Calculated properties

HSE06 hybrid DFT run on rhombohedral PtNi (No. 166) finished: total magnetic moment per formula unit = 1.31 μB
r2SCAN meta-GGA run on tetragonal Co4Pt20SiP3 (No. 123) finished: total magnetic moment per formula unit = 0.00 μB
r2SCAN+rVV10 run on monoclinic Ba2GeSe4 (No. 11) finished: total magnetic moment per formula unit = 0.00 μB
DFT (PBEsol) run on cubic MgAgAs (No. 216) finished: total magnetic moment per formula unit = 0.00 μB
r2SCAN meta-GGA run on tetragonal MnWB (No. 127) (remark: doubtful; another spin order may be lower) finished: total magnetic moment per formula unit = 1.94 μB
r2SCAN+D4 run on hexagonal BiHg3Se4Br (No. 186) finished: total magnetic moment per formula unit = 0.00 μB
DFT (PBEsol) run on FeB-type MnB (No. 62) finished: total magnetic moment per formula unit = 1.73 μB
AM05 run on C15 NbCr2 (Fd-3m) finished: total magnetic moment per formula unit = 0.00 μB
r2SCAN+rVV10 run on La4Ge4Br (I-4m2) (remark: the magnetic order is undecided) finished: total magnetic moment per formula unit = 1.22 μB
r2SCAN+rVV10 run on monoclinic InSBr (No. 11) finished: total magnetic moment per formula unit = 0.00 μB
DFT (PBEsol) run on trigonal LiCa2Ni3H9 (No. 164) finished: total magnetic moment per formula unit = 0.00 μB
r2SCAN+rVV10 run on rhombohedral Sc2Nb2C3 (No. 166) finished: total magnetic moment per formula unit = 0.00 μB